Simulation summary

crystal, space group, theory, first-shell ⟨d⟩ at the Te site [angstrom]
HfTiTe6, Pm, r2SCAN+D3(BJ), 2.955